Simulation summary

Formula & Space group & Functional & Remark & Result \\
\hline
KV$_2$O$_3$ & Cm & r²SCAN+U & - & conventional cell volume (12 atoms) 139.8 Å³ \\
In$_2$TeSe$_4$ & C2/m & r²SCAN+rVV10 & - & conventional cell volume 401.4 Å³; number of atoms in the cell 14 \\
Al$_2$BiAsTe$_4$ & P2/m & PBEsol & - & volume of the unit cell 211.6 Å³; number of atoms in the cell 8 \\
GaZn$_2$Ge & R3m & rev-vdW-DF2 & - & unit-cell volume (hexagonal axes, Z = 3) 222.2 Å³; volume per atom 18.52 Å³ \\
WMoRu$_6$ & P$\bar{6}$m2 & PBE & - & unit-cell volume 114.2 Å³; number of formula units Z 1 \\
cubic BaFeO$_3$ & Pm$\bar{3}$m & SevenNet-0 (machine-learned potential) & - & cell volume 65.68 Å³; number of formula units Z 1 \\
rock-salt AgF & Fm-3m & LDA & - & cell volume V 109.9 Å³; number of atoms in the cell 8; volume per atom 13.74 Å³ \\
TiWO$_4$ & Pc & SevenNet-l3i5 (machine-learned potential) & - & cell volume (Z = 2) 130.1 Å³ \\
Sr$_2$GeF$_8$ & C2/m & PET-MAD-S 1.6 (machine-learned potential) & - & volume of the conventional unit cell (22 atoms) 324.9 Å³; volume per atom 14.77 Å³ \\
Ni$_2$TlS$_2$ & I4/mmm & PBEsol & - & unit-cell volume 173.4 Å³; number of atoms in the cell 10 \\
Rh$_2$Ga$_2$Ge & P$\bar{3}$m1 & MACE-MPA-0 (machine-learned potential) & - & cell volume V 80.32 Å³; number of atoms in the cell 5 \\
Cd3As2O6 & C2/m & r²SCANh & - & cell volume (22 atoms) 389.4 Å³ \\
L10 PdPt & P4/mmm & PBEsol & - & cell volume (Z = 1) 29.44 Å³ \\
HfGeS & P4/nmm & HISS & - & unit cell volume 102.9 Å³; number of formula units Z 2 \\
Pb$_2$GeSeTe$_2$ & Imm2 & PET-OMat-S (machine-learned potential) & - & volume of the conventional unit cell 378.6 Å³; number of formula units Z 2; volume per atom 31.55 Å³ \\
MgSiO$_3$ & C2/m & MACE-MPA-0+D3(BJ) (machine-learned potential) & - & unit cell volume 184.3 Å³; number of atoms in the cell 20 \\
CaPt$_2$GaSi & I4mm & AM05 & - & volume of the unit cell 174.8 Å³; number of formula units Z 2 \\
Ni3SO6 & R3 & PBEsol & not the ground state & volume of the conventional unit cell (hexagonal axes) 270.2 Å³; number of formula units Z 3 \\
SnGe & P2/c & PBE & - & volume of the conventional unit cell 95.59 Å³; number of formula units Z 2 \\
YLuV$_2$Se$_8$ & I$\bar{4}$ & HSE06 & - & cell volume V 590.8 Å³; number of atoms in the cell 24 \\
NaLaZr$_2$O$_6$ & Amm2 & PBE & doubtful: the cell isn't fully relaxed & unit cell volume 285.8 Å³; number of atoms in the cell 20 \\
PaN & Fm$\bar{3}$m & r2SCAN & - & unit-cell volume 121.0 Å³; number of formula units Z 4; volume per atom 15.12 Å³ \\
Li$_6$Si$_2$O$_7$ & P$\bar{4}$2$_1$m & r2SCAN & - & conventional cell volume 285.9 Å³; number of atoms in the cell 30 \\
Pb$_4$Ga$_4$GeS$_{12}$ & P$\bar{4}$2$_1$c & RPBE & - & unit cell volume 1153 Å³; number of atoms in the cell 42 \\